| Compound | Space group | Theory | Unit cell volume [Å³] | Number of atoms in the cell |
|---|---|---|---|---|
| MoBr2F | C2/c | r2SCAN+U+rVV10 | 383.5 | 16 |